Simulation summary

compound & symmetry & theory & result \\
\hline
tetragonal ordered BeSe$_{0.5}$S$_{0.5}$ & No. 122 & r2SCAN & cell volume (16 atoms) 253.0 Å³ \\
tetragonal Ta$_2$Ni$_4$AlGe$_5$ & No. 139 & BEEF-vdW & volume of the conventional unit cell 342.0 Å³; number of atoms in the cell 24 \\
rhombohedral CsTl$_2$BiI$_6$ & No. 146 & r2SCAN+rVV10 & conventional cell volume (hexagonal axes, 30 atoms) 1465 Å³ \\
tetragonal AcCu$_2$Si$_2$ & No. 139 & r2SCAN+rVV10 & volume of the conventional unit cell (10 atoms) 179.6 Å³ \\
monoclinic V$_2$O$_3$ & No. 12 & r2SCAN & volume of the unit cell (40 atoms) 540.0 Å³; volume per atom 13.50 Å³ \\
xenotime-type LuPO$_4$ & - & SCAN & cell volume V 273.4 Å³; number of formula units Z 4 \\
B2 ScCu & - & AM05 & unit cell volume 32.57 Å³; number of formula units Z 1 \\
trigonal MgLaNi$_2$As$_2$ & No. 164 & r2SCAN+rVV10 & volume of the conventional unit cell 102.9 Å³; number of atoms in the cell 6 \\
tetragonal BaInN & No. 129 & rev-vdW-DF2 & volume of the conventional unit cell 147.8 Å³; number of formula units Z 2 \\
monoclinic BeHgGe$_2$P$_4$ & No. 5 & PET-MAD-S 1.6 (machine-learned potential) & conventional cell volume (16 atoms) 318.4 Å³ \\
Ga2S3 & R-3c & LDA & unit cell volume (hexagonal axes, 30 atoms) 528.7 Å³ \\
orthorhombic C$_2$H$_6$Cl$_5$TaTe & No. 36 & r2SCAN+D3(BJ) & unit cell volume 1052 Å³; number of formula units Z 4 \\